DFT results

At the r2SCAN meta-GGA level, B2 Ce1 Ru1 (space group No. 62) shows an E<sub>f</sub> of -0.61 eV/atom.